Formula, Symmetry, Theory, Remark, Result
anti-CdI2-type silver oxide, -, DFT (PBEsol), -, conventional cell volume 41.09 Å³; number of formula units Z 1
Al₄Cu₅, I4/mmm, DFT (PBEsol), -, conventional cell volume (18 atoms) 233.3 Å³; volume per atom 12.96 Å³
CoNiSi₂, Pmc2₁, DFT (PBEsol), -, conventional cell volume 92.68 Å³; number of atoms in the cell 8; volume per atom 11.59 Å³
spinel germanium nitride, -, PET-OMat-S+D3(BJ) (machine-learned potential), -, conventional cell volume (56 atoms) 561.4 Å³
BaCu2Te2, Pnma, r2SCAN meta-GGA, -, conventional cell volume (Z = 4) 517.2 Å³
magnesium hexafluorosilicate, Fm3̄m, HSE06 hybrid DFT, -, conventional cell volume 394.6 Å³; number of atoms in the cell 32
lithium nitride, Pm3̄m, r2SCAN meta-GGA, -, conventional cell volume 57.58 Å³; number of atoms in the cell 4
AuFe₂Pd₃, P4/mmm, r2SCAN meta-GGA, -, conventional cell volume 87.36 Å³; number of formula units Z 1; volume per atom 14.56 Å³
Ta3MoW4, P4/mmm, DFT-LDA, -, conventional cell volume (Z = 1) 128.2 Å³; volume per atom 16.02 Å³
tin monoxide, Cmcm, r2SCAN+rVV10, -, conventional cell volume (Z = 4) 144.2 Å³
CuHfSi₂, P4/nmm, r2SCAN meta-GGA, -, conventional cell volume (8 atoms) 120.4 Å³
Cu₂O₃Si, Cmc2₁, HSE06 hybrid DFT, -, conventional cell volume (Z = 4) 303.6 Å³
Co₂NiW, I4/mmm, mBEEF, -, conventional cell volume 89.45 Å³; number of atoms in the cell 8
SSeSn₂Te₂, P3m1, optB88-vdW, -, conventional cell volume 176.3 Å³; number of formula units Z 1
LiMg₆MnO₈, P4/mmm, PBE+U, -, conventional cell volume 152.8 Å³; number of atoms in the cell 16
AlCaLaSiTe₂, R3̄m, r2SCAN+rVV10, -, conventional cell volume (hexagonal axes) 1078 Å³; number of formula units Z 6
indium fluoride, R3̄c, PET-OMAD-S (machine-learned potential), -, "conventional cell volume (hexagonal axes, Z = 6) 367.4 Å³"
strontium titanate, P4mm, PBEsol+U, doubtful, conventional cell volume 59.40 Å³; number of formula units Z 1; volume per atom 11.88 Å³
Nb₂P₄WZr, Pmm2, DFT (PBEsol), -, conventional cell volume 126.2 Å³; number of formula units Z 1
ordered In₀.₇₅Ga₀.₂₅As, Pmm2, HSE06 hybrid DFT, -, conventional cell volume 216.0 Å³; number of atoms in the cell 8
CuO₁₀Zn₉, P1, r2SCAN+U+rVV10, -, conventional cell volume (Z = 1) 233.8 Å³
ReSTe, P6̄m2, rVV10, -, conventional cell volume 132.3 Å³; number of atoms in the cell 6; volume per atom 22.06 Å³
OScTi, P4/nmm, DFT (PBEsol), -, conventional cell volume 77.71 Å³; number of atoms in the cell 6; volume per atom 12.95 Å³
Hf₉Mg₆N₁₆, C2/m, HSE06 hybrid DFT, -, conventional cell volume (Z = 2) 721.1 Å³; volume per atom 11.63 Å³